Simulation summary

According to MACE-MPA-0 (machine-learned potential), Sc9Al3O2 (space group P-3m1) has a compression modulus of 75 GPa.
At the PET-OMat-S (machine-learned potential) level, Au3AsTe4 (space group I-42m) shows a compression modulus of 49 GPa.
According to r2SCAN+U, FeKF4 (space group Cmcm) has a compression modulus of 50 GPa.
At the r2SCAN level, PtNi6Co2 (space group C2/m) shows a compression modulus of 222 GPa.
At the r2SCAN level, Sn2BeMgP4 (space group I-4) shows a compression modulus of 70 GPa.
At the r2SCAN+rVV10 level, CsBiGeS4 (space group P21/c) shows a compression modulus of 21 GPa.
At the r2SCAN level, Sn4AgNi3Y2 (space group P-4m2) shows a compression modulus of 103 GPa.
At the r2SCAN+rVV10 level, SiBCP (space group Pmm2) shows a compression modulus of 197 GPa.
At the r2SCAN+rVV10 level, TaMo2Te6 (space group C2/m) shows a compression modulus of 36 GPa.
According to r2SCAN, alpha-Al2O3 (space group R-3c) has a compression modulus of 256 GPa. Measurements on it find a bulk modulus of 251 GPa (trigonal, polycrystal, 293 K).
At the PBEsol level, SnHf2SiO8 (space group Immm) shows a compression modulus of 221 GPa.
According to r2SCAN, Al8C3N4 (space group R-3m) has a compression modulus of 184 GPa.
According to r2SCAN, PtNbB (space group Cmcm) has a compression modulus of 273 GPa.
According to PET-OMAD-S (machine-learned potential), Pt3B2 (space group R-3c) has a compression modulus of 256 GPa.
At the PET-OMat-S (machine-learned potential) level, Ru4Ni3 (space group I4/mmm) shows a compression modulus of 241 GPa.
At the r2SCAN level, Pd3TiLa2Ge4 (space group P-4m2) shows a compression modulus of 112 GPa.